Calculated properties

[r²SCAN+U] ZnMnTeO6 [P42nm]: conventional cell volume = 187.6 Å³, number of atoms in the cell = 18
[r2SCAN] Ba5Si4O8Cl10 [P-3m1, #164]: conventional cell volume = 673.4 Å³, number of atoms in the cell = 27
[vdW-DF-C09] K4AgAuSbAs [Cm]: conventional cell volume = 477.4 Å³, number of atoms in the cell = 16
[PBEsol] Zr4PtCu [P4/mmm, #123]: conventional cell volume = 115.0 Å³, number of formula units Z = 1